Calculations on Nowotny–Juza MgLiAs with r2SCAN+rVV10 yield a unit-cell volume (Z = 4) of 232.4 Å³ and a volume per atom of 19.37 Å³.
With DFT (r2SCAN), we obtain for Cs2Ga2O(AsO4)2 (P-1) a cell volume V (Z = 1) of 271.2 Å³.
With DFT (PBEsol), we obtain for SrKSb (#129) a unit-cell volume (Z = 2) of 256.8 Å³ and a volume per atom of 42.80 Å³.
With CAM-B3LYP, we obtain for RhIrSr6C6P4N2 (#6) a volume of the conventional unit cell of 445.8 Å³ and a number of formula units Z of 1.